crystal & symmetry & method & result \\
\hline
AgAu$_5$Ga intermetallic & P4/mmm & DFT-r2SCAN & E above hull 29 meV atom⁻¹; cohesive energy E$_c$ 3.33 eV atom⁻¹; density of states at the Fermi level 0.31 per eV per atom; γ$_{bare}$ 5.04 mJ/(mol K²); density 15.3 g/cc; spin-orbit-corrected formation energy per atom -0.069 eV atom⁻¹ \\
nickel aluminum germanide (Ni$_7$AlGe$_2$) & I4/mmm & DFT-r2SCAN & E above hull 87 meV atom⁻¹; cohesive energy E$_c$ 4.64 eV atom⁻¹; density of states at the Fermi level 0.44 per eV per atom; γ$_{bare}$ 10.3 mJ/(mol K²); density 7.90 g/cc \\
LaRh3Sb & Cmcm & DFT-r2SCAN & E above hull 73 meV atom⁻¹; cohesive energy E$_c$ 5.20 eV atom⁻¹; density of states at the Fermi level 0.61 per eV per atom; γ$_{bare}$ 7.15 mJ/(mol K²); density 9.84 g/cc; spin-orbit-corrected formation energy per atom -0.637 eV atom⁻¹ \\
Y$_3$Pt$_2$Zn$_4$ intermetallic & C2/m & DFT-r2SCAN & E above hull 41 meV atom⁻¹; cohesive energy E$_c$ 4.09 eV atom⁻¹; density of states at the Fermi level 0.61 per eV per atom; γ$_{bare}$ 13.05 mJ/(mol K²); density 8.59 g/cc; spin-orbit-corrected formation energy per atom -0.796 eV atom⁻¹ \\